Simulation summary

r²SCAN+rVV10 gives monoclinic In2ZrI4Cl2 (C2/m) a unit cell volume (18 atoms) of 628.2 Å³. vdW-DF-cx predicts that HfZr3Au2 (P4mm) has a unit cell volume of 122.4 Å³ and a number of formula units Z of 1. HSE06 gives HgAl4As4Se (R3m) a volume of the unit cell (hexagonal axes, 30 atoms) of 719.3 Å³ and a volume per atom of 23.98 Å³. r²SCAN+U predicts that triclinic V4OF11 (P-1) has a unit-cell volume of 401.0 Å³ and a number of atoms in the cell of 32. PBE+D3 predicts that Li2PbGa (P4/mmm) has a volume of the conventional unit cell of 74.15 Å³, a number of formula units Z of 1 and a volume per atom of 18.54 Å³. r2SCAN predicts that TaW2Si4N9 (P3m1) has a unit cell volume (16 atoms) of 167.8 Å³. PBEsol gives orthorhombic CdGePAs (I212121) a unit cell volume of 376.2 Å³, a number of atoms in the cell of 16 and a volume per atom of 23.51 Å³. LDA gives tetragonal BaMgAu2Ga (I-4m2) a unit cell volume of 225.3 Å³ and a number of formula units Z of 2.